DFT results

- cubic MnRhSb (manganese rhodium antimonide) (space group F-43m, cubic): GGA-PBE conventional cell volume 227.0 Å³, number of atoms in the cell 12
- hexagonal Ti-Sn compound Ti2Sn (space group P63/mmc, hexagonal): vdW-DF3-opt2 unit-cell volume (6 atoms) 108.0 Å³
- Li6Cu7 (space group R-3m): r²SCAN conventional cell volume (hexagonal axes) 533.5 Å³, number of formula units Z 3
- tetragonal BaIn4GeSi2 (space group P4/mmm, tetragonal): PET-OMat-S (machine-learned potential) (remark: doubtful: it relaxed to a cell whose proportions differ from the given one's by over 8%) unit-cell volume (Z = 1) 218.0 Å³, volume per atom 27.25 Å³